Calculated properties

formula  method  remark  hole barrier from the lower sheet into the upper [eV]
2D heterostructure PtSeTe/Mo0.5W0.5Se2  r2SCAN+rVV10 with HSE06 band edges  this method failed a lab check: barrier for holes  -0.539
2D heterostructure SnS/MoSSe  r2SCAN+rVV10 with HSE06 band edges  this method failed a lab check: barrier for holes  -0.422
MoTeS on Mo0.25W0.75Se2  r2SCAN+rVV10 with HSE06 band edges  this method failed a lab check: barrier for holes  0.854
2D heterostructure Mo0.75W0.25S2/SnSe2  r2SCAN+rVV10 with HSE06 band edges  this method failed a lab check: barrier for holes  -0.351
WSe2 on Bi2Te3  r2SCAN+rVV10 with HSE06 band edges  this method failed a lab check: barrier for holes  -0.361